La6SiP2Se3 (C2/m, monoclinic); r2SCAN+rVV10; elastic modulus c46 -10.0 GPa
ordered Hg0.5Cd0.5Se0.5S0.5 (R3m, rhombohedral); r2SCAN+rVV10; shear modulus 14 GPa; tensile modulus 39 GPa
germanium diselenide (GeSe2) (Fdd2, orthorhombic), H_i defect, in the growth that favours it most; r2SCAN+rVV10 with HSE06 band edges; ΔEf(q = +1) with the Fermi energy at the VBM 0.05 eV; ΔEf(q = -1) with the Fermi energy at the VBM 3.19 eV
MgHgS2 (R-3m), (01-12) surface; r2SCAN; E_surf 0.24 J m-2